| crystal | symmetry | case | functional | density of electronic states g(E) within roughly 0.4 eV on either side of the Fermi level [states/eV per atom] |
|---|---|---|---|---|
| rhombohedral Nb2VWC3 | R3m | point defect Nb_W^{0}, 28-atom cell | rMS-RPBEl | 0.379 |